Computed values

NbW2Mo (Immm, No. 71)
functional: PET-OMat-S (machine-learned potential)
volume of the unit cell (8 atoms): 132.2 Å³

Ca2NbIrO6 (Fm-3m, No. 225)
functional: SevenNet-l3i5 (machine-learned potential)
cell volume: 509.5 Å³
number of formula units Z: 4

InYO2 (Cccm, No. 66)
functional: r²SCAN
unit cell volume: 236.8 Å³
number of atoms in the cell: 16

V9InSn2 (P-3c1, No. 165)
functional: r²SCAN
volume of the conventional unit cell (24 atoms): 382.6 Å³
volume per atom: 15.94 Å³

SrAl2ZrO6 (R32, No. 155)
functional: SevenNet-l3i5+D3(BJ) (machine-learned potential)
volume of the unit cell (hexagonal axes): 306.4 Å³
number of formula units Z: 3

Cs2AgIrO5 (Fmm2, No. 42)
functional: r²SCAN
cell volume (36 atoms): 733.0 Å³

Ag3PO4 (P-43m)
functional: r²SCAN
volume of the conventional unit cell: 114.1 Å³
number of formula units Z: 1

YNi2In (Pmma, No. 51)
functional: SevenNet-l3i5 (machine-learned potential)
volume of the conventional unit cell: 145.1 Å³
number of formula units Z: 2

Li4AgI (R-3m)
functional: r²SCAN+rVV10
conventional cell volume (hexagonal axes): 737.3 Å³
number of formula units Z: 6

LaGaO3 (Pm-3m, No. 221)
functional: GGA-PBEsol
cell volume: 57.85 Å³
number of atoms in the cell: 5
volume per atom: 11.57 Å³

fcc Ru
functional: MS2
unit-cell volume: 53.06 Å³
number of atoms in the cell: 4
volume per atom: 13.27 Å³

SbAlP2 (R3m, No. 160)
functional: MS2
unit cell volume (hexagonal axes): 317.0 Å³
number of atoms in the cell: 12

CsScS2 (R3m, No. 160)
functional: MACE-MPA-0 (machine-learned potential)
unit cell volume (hexagonal axes): 316.3 Å³
number of atoms in the cell: 12

SnHf2SiO8 (Cmmm)
functional: SG4
unit-cell volume: 266.8 Å³
number of formula units Z: 2

Sr2HfTiO6 (I4/m, No. 87)
functional: GGA-PBEsol
unit-cell volume: 253.9 Å³
number of formula units Z: 2

MgV2S4O2 (Cm, No. 8)
functional: DFT-LDA
unit cell volume (Z = 2): 316.4 Å³

LaCo3B4O12 (R32, No. 155)
functional: LDA+U
unit cell volume (hexagonal axes, 60 atoms): 534.3 Å³

NaAgCuAuS2 (I-4m2, No. 119)
functional: HSE
unit cell volume: 964.8 Å³
number of formula units Z: 8

Ba2InO3Br (P4/nmm, No. 129)
functional: r²SCAN
unit cell volume (Z = 2): 283.6 Å³

Ca2SrTi2O7 (I4/mmm)
functional: r²SCAN+D3(BJ)
unit cell volume (24 atoms): 290.4 Å³

Ra2GeO4 (I4/mmm, No. 139)
functional: HSE
volume of the conventional unit cell (14 atoms): 221.8 Å³

LiSrP (P-6m2, No. 187)
functional: r²SCAN+D4+SOC
unit cell volume: 66.93 Å³
number of atoms in the cell: 3

SrRh2 (Fd-3m, No. 227)
functional: DFT-LDA
conventional cell volume: 433.4 Å³
number of formula units Z: 8

ScNbSi2 (Pmc21, No. 26)
functional: PET-OMAD-S (machine-learned potential)
unit cell volume (Z = 2): 127.9 Å³